DFT results

At the MACE-MPA-0 (machine-learned potential) level, AuCa2Ge2 in C2/m shows a conventional cell volume (20 atoms) of 463.9 Å³.
According to DFT (PBE), BrNaO3 in P2_13 has a unit-cell volume of 318.8 Å³ and a number of atoms in the cell of 20.
At the DFT (r2SCAN) level, CrS4TiV in Cm shows a cell volume V of 239.0 Å³, a number of formula units Z of 2 and a volume per atom of 17.07 Å³.
At the vdW-DF-cx level, Sb3Se4 in C2/m shows a cell volume V (14 atoms) of 376.2 Å³.
At the DFT (r2SCAN) level, In5N2P3 in R3m shows a cell volume V (hexagonal axes, 30 atoms) of 643.7 Å³.
At the r²SCAN+D3 level, SrIrN in P42/mmc shows a conventional cell volume (Z = 2) of 109.9 Å³.
According to mBEEF, TlMgZnBO3Br2 in R3 has a volume of the conventional unit cell (hexagonal axes, 27 atoms) of 638.0 Å³.
At the DFT (PBEsol) level, As2Sr in P2_1/m shows a unit cell volume (Z = 2) of 149.0 Å³.